Task: estimate the r2SCAN+rVV10 result for Rb2KNaCl4 [Imma].
Answer: VB1–VB2 splitting 0.00 eV

Q: What does r2SCAN+rVV10 give for Si0.54B0.36Zn0.1O1.72 glass (remark: a learned potential made the glass; the cells have voids)?
A: The density ρ is 2.35 g cm⁻³.